DFT (r2SCAN) run on GaCsHP3O10 (P2/c, no. 13) finished: cell volume (32 atoms) = 464.0 Å³
DFT-PBE run on Zn5Se2Te3 (R3m, no. 160) finished: cell volume (hexagonal axes) = 813.5 Å³, number of formula units Z = 3, volume per atom = 27.12 Å³
PET-OMat-S (machine-learned potential) run on IrRu5NbTa (Pmm2, no. 25) finished: cell volume = 118.9 Å³, number of atoms in the cell = 8
DFT-PBEsol run on NiMn (Amm2, no. 38) finished: cell volume (4 atoms) = 42.93 Å³